In1 K3 O3 in P1̄ by r2SCAN + spin-orbit coupling → r2SCAN gap with the coupling 2.43 eV
Ga1 In1 S1 Se1, two-dimensional crystal, both in-plane lattice constants changed by +0.75% by PET-OMAD-S (machine-learned potential) → energy relative to the unstrained cell 0.688 meV/atom, mean in-plane stress, positive in tension 0.294 N/m
Nb2 Rh1 V1 in P4/mmm, under biaxial strain of +3% in the (001) plane by SG4 → volume 15.9 Å³/atom
Mg1 O4 Zn3 in Cm by HSE06 with independent particles, at long wavelengths → long-wave birefringence by independent particles on HSE06's bands 0.010, long-wave refractive index by independent particles on HSE06's bands 1.80
Cr1 Fe1 Rh6 in P4/mmm by r²SCAN → resistivity times mean free path along worst axis 8.42 ×10⁻¹⁶ Ω m², spin polarisation of current -7 %
O8 P2 Sr1 Zr1 in P1̄, v_Sr by HSE06 → transition level above valence band (0/-2) 1.41 eV, transition level below conduction band (0/-2) 4.68 eV
Al2 Mg1 Se1 Te3 in P1 by GW (G0W0 from r2SCAN) → theoretical least direct gap 3.58 eV, quasiparticle weight at valence top 0.78, quasiparticle weight at conduction bottom 0.81, theoretical band gap with spin-orbit coupling 3.36 eV, theoretical least direct gap with spin-orbit coupling 3.36 eV
BN, Al migration by the interstitial mechanism, zinc-blende, charge +1 by RPA+ on HSE06's orbitals (remark: At the highest saddle the closed shell isn't the lowest electronic state; this method missed its lab check) → migration barrier (in all three dimensions) 4.23 eV
Cu1 Ti1 Zn1 in P4/nmm by r²SCAN → formation energy -0.13 eV/atom
nickel(II) sulfate in Cmcm by revPBE (remark: in its own antiferromagnetic order) → magnetic moment 0.00 μB/atom
lanthanum selenite in Pnma by r2SCAN shifted to the HSE06 gap → onset of direct absorption at 1 per μm 5.34 eV, theoretical onset above band gap 0.29 eV, onset of direct absorption at 10 per μm 5.70 eV, direct absorption at 589 nm 0.00 per μm, efficiency of an ideal solar cell 0.5 μm thick by direct absorption 0.0 %
Ba4 Cl10 Pb1 in R3̄m by r2SCAN+rVV10 → highest phonon frequency 210 cm-1, highest longitudinal phonon frequency at gamma 210 cm-1, mean phonon frequency 123 cm-1, Debye temperature of the mean phonon frequency 235 K, widest phonon gap 0 cm-1, zero point energy 22.8 meV/atom
C₈H₈O₂Te₂ in P1̄ by r2SCAN+D3(BJ) → volume 11.5 Å³/atom
Co1 Ga4 Ni3 Y2 in P4̄m2 by r²SCAN → mean Bader charge (Y) 1.75 e, mean Bader charge (Co) -0.46 e, mean Bader charge (Ni) -0.76 e, mean Bader charge (Ga) -0.19 e
RhF5 in C2/c by r2SCAN+rVV10 → electron mass (at 2° from c) 25 m_e
amorphous Sb14Ga10Te59.3Se16.7 by HSE06 (remark: a learned potential made the glass) → theoretical gap without tail states 1.256 eV
Ba1 Lu2 O4 in Fd3̄m, hole carriers by r2SCAN + spin-orbit coupling → Seebeck coefficient at 300 K (doping 1e+18 per cm³) 734 μV/K, Seebeck coefficient at 300 K (doping 1e+19 per cm³) 536 μV/K, Seebeck coefficient at 300 K (doping 1e+20 per cm³) 338 μV/K, Seebeck coefficient at 300 K (doping 1e+21 per cm³) 151 μV/K
Br8 K2 Na1 U1 in P2/m by r2SCAN+U → magnetic moment 0.08 μB/atom
InGa₃N₄(010) [wurtzite (11-20)]/LiBr(100) by r2SCAN+rVV10 → work of separation 1.20 J/m², shortest distance across 1.97 Å, interface dipole 0.457 eV
Cd8 Mg8 O1 Se12 Te3 in C2, (203̄) facet by r²SCAN → surface energy 0.41 J/m2
At6 Ga2 Pb1 in R3 by r2SCAN+rVV10 → electrons per atom (filled shells, Pb 6p) 1.7, band centre from the valence band top (filled shells, Pb 6p) -2.71 eV, electrons per atom (filled shells, At 6p) 5.1, band centre from the valence band top (filled shells, At 6p) -1.83 eV
Ni3 Ti2 Zr3 in P6₃/mcm by r²SCAN → bulk modulus 135 GPa
As1 Cu1 K1 O4 in I4̄ by r²SCAN → theoretical least direct gap 1.30 eV
Al3 Rh1 S6 in R3̄ by LDA (remark: without LO-TO splitting) → highest zone-center phonon 408 cm-1